{"formula": "ScO", "sg": "P63/mmc", "xc": "DFT (r2SCAN)", "imaginary part of the interband dielectric function at 3 eV": 11, "imaginary part of the interband dielectric function at 5 eV": 1.5}